{"compound": "Y3In3TiTe8", "space_group": "R-3m", "method": "r2SCAN+rVV10", "hydrostatic bulk modulus [GPa]": 30.4}
{"compound": "hexagonal NaSrSb", "space_group": "P-62m, no. 189", "method": "r2SCAN+rVV10", "hydrostatic bulk modulus [GPa]": 32.4}
{"compound": "orthorhombic BaTa2O6", "space_group": "Pmma, no. 51", "method": "r²SCAN", "hydrostatic bulk modulus [GPa]": 146}
{"compound": "monoclinic BaLa2F8", "space_group": "C2/m, no. 12", "method": "r²SCAN", "hydrostatic bulk modulus [GPa]": 57.7}
{"compound": "orthorhombic HfCuBi", "space_group": "Pmma, no. 51", "method": "r2SCAN+rVV10", "hydrostatic bulk modulus [GPa]": 46.3}
{"compound": "monoclinic Ag5BiSe4", "space_group": "C2/m, no. 12", "method": "r²SCAN", "hydrostatic bulk modulus [GPa]": 38.3}
{"compound": "SmRu2", "space_group": "P63/mmc", "method": "r²SCAN", "hydrostatic bulk modulus [GPa]": 156}
{"compound": "Ce(CO3)2", "space_group": "I-42d", "method": "r²SCAN", "hydrostatic bulk modulus [GPa]": 98.2}
{"compound": "monoclinic CaSiO3", "space_group": "C2/m, no. 12", "expt.": "CaSiO3 (cubic perovskite, Pm-3m): bulk modulus 236 GPa (300 K, isothermal, compression)", "method": "r²SCAN", "hydrostatic bulk modulus [GPa]": 84.9}
{"compound": "tetragonal MgWPt6", "space_group": "P4/mmm, no. 123", "method": "r²SCAN", "hydrostatic bulk modulus [GPa]": 241}
{"compound": "defect chalcopyrite CdAl2Te4", "space_group": "I-4, no. 82", "method": "r2SCAN+rVV10", "hydrostatic bulk modulus [GPa]": 33.1}
{"compound": "monoclinic ScSnF5", "space_group": "C2/c, no. 15", "method": "r²SCAN", "hydrostatic bulk modulus [GPa]": 13.6}
{"compound": "orthorhombic Na2ZnSi2O6", "space_group": "Fdd2, no. 43", "method": "r²SCAN", "hydrostatic bulk modulus [GPa]": 61.2}
{"compound": "rhombohedral Li2CoMn3O8", "space_group": "R-3m, no. 166", "method": "r2SCAN+U", "hydrostatic bulk modulus [GPa]": 122}
{"compound": "SrBi2Ta2O9", "space_group": "Aea2", "method": "r²SCAN", "hydrostatic bulk modulus [GPa]": 68.5}